[r2SCAN+U] orthorhombic Al₂NiO₄ (Imma, #74): unit cell volume = 264.9 Å³, number of atoms in the cell = 28
[SCAN] cubic NiKCsF₆ (F4̄3m, #216): unit cell volume (Z = 4) = 598.5 Å³, volume per atom = 16.63 Å³
[SOGGA11] trigonal Cu₂Pt₇ (P3̄1m, #162): cell volume = 131.7 Å³, number of atoms in the cell = 9
[SevenNet-0 (machine-learned potential)] tetragonal TiSnBa₂O₆ (P4mm, #99): cell volume (10 atoms) = 140.7 Å³